Calculated properties

With OFR2, we obtain for BiIn₄ (space group P3̄m1, trigonal) (+3.6% shear strain between [0001] and [11-20]) a D(E) averaged from about 0.2 eV below to about 0.2 eV above EF of 0.423 states/eV per atom, an E_strained − E_unstrained of 1.241 meV per atom and a shearing stress of 0.376 GPa. With r²SCAN+rVV10, we obtain for amorphous zirconium tantalum aluminum silicon oxide (Ta/(Zr+Ta+Al+Si) = 0.29, Al/(Zr+Ta+Al+Si) = 0.18, Si/(Zr+Ta+Al+Si) = 0.05) (remark: a learned potential made the glass) an ion-clamped dielectric constant of 4.15 and a static relative permittivity of 18.9. With r²SCAN with HSE06 band edges, we obtain for a Hᵢ center in Cu₂SiS₃ (space group Cmc2₁, orthorhombic) (in the growth that favours it most) a formation energy (EF = Eg/2) of 1.59 eV. Calculations on MgOF (space group C2/m, monoclinic) with r2SCAN yield a lowest zone-centre optic mode frequency (negative when imaginary) of 195.3 1/cm.